KNaIn2I4 (P2/m) | HSE06 hybrid DFT | unit cell volume: 337.2 Å³ | number of formula units Z: 1 | volume per atom: 42.15 Å³
chair graphane (CH) | r2SCAN+rVV10 | unit cell volume: 25.25 Å³ | number of formula units Z: 2
cubic Be4S3O (No. 215) | HSE06 hybrid DFT | unit cell volume: 96.92 Å³ | number of formula units Z: 1 | volume per atom: 12.12 Å³
hexagonal Zr2TaPbC2 (No. 194) | r2SCAN meta-GGA | unit cell volume (Z = 2): 190.3 Å³
monoclinic Tl4TiO4 (No. 5) | r2SCAN+rVV10 | unit cell volume: 337.1 Å³ | number of atoms in the cell: 18
hcp Cu | GFN1-xTB (tight binding) | unit cell volume (2 atoms): 27.98 Å³
hexagonal NbPI (No. 187) | rev-vdW-DF2 | unit cell volume: 151.0 Å³ | number of formula units Z: 2
monoclinic Ge6Se5Te (No. 12) | r2SCAN meta-GGA | unit cell volume (24 atoms): 567.9 Å³
rhombohedral Co4Si3P (No. 146) | r2SCAN meta-GGA | unit cell volume (hexagonal axes, 24 atoms): 252.2 Å³
monoclinic Ni4SiSe2 (No. 11) | r2SCAN+rVV10 | unit cell volume (14 atoms): 204.3 Å³
monoclinic YSn (No. 11) | SG4 | unit cell volume: 106.4 Å³ | number of atoms in the cell: 4
rhombohedral Ga2Al3PSb4 (No. 160) | SevenNet-0 (machine-learned potential) | unit cell volume (hexagonal axes): 839.9 Å³ | number of atoms in the cell: 30
triclinic Bi4Ti9O18 (No. 2) | r2SCAN meta-GGA | unit cell volume: 1009 Å³ | number of formula units Z: 2
monoclinic WMoN (No. 10) | DFT (PBE) | unit cell volume: 72.94 Å³ | number of formula units Z: 2
rhombohedral AgAu3O2 (No. 166) | DFT (PBEsol) | unit cell volume (hexagonal axes): 309.9 Å³ | number of formula units Z: 3
orthorhombic In3Al2P4As (No. 44) | PET-OMAD-S (machine-learned potential) | unit cell volume: 475.5 Å³ | number of formula units Z: 2 | volume per atom: 23.78 Å³
SrRhSi (P4/nmm) | DFT (PBEsol) | unit cell volume: 140.6 Å³ | number of atoms in the cell: 6
Ruddlesden–Popper Sr3V2O7 (No. 139) | SevenNet-l3i5 (machine-learned potential) | unit cell volume: 316.0 Å³ | number of formula units Z: 2
ScUSe4 (P2/m) | r2SCAN+rVV10 | unit cell volume: 166.3 Å³ | number of formula units Z: 1
cubic GaN | AM05 | unit cell volume (8 atoms): 91.28 Å³ | volume per atom: 11.41 Å³
scheelite HfGeO4 | MACE-MPA-0 (machine-learned potential) | unit cell volume: 253.2 Å³ | number of atoms in the cell: 24 | volume per atom: 10.55 Å³
tetragonal CoGe3 (No. 136) | DFT (PBE) | unit cell volume: 277.9 Å³ | number of atoms in the cell: 16
rhombohedral Ba2MnCl6 (No. 148) | r2SCAN+U | unit cell volume (hexagonal axes, Z = 3): 736.6 Å³
tetragonal La3PdIn12 (No. 123) | r2SCAN meta-GGA | unit cell volume (16 atoms): 409.1 Å³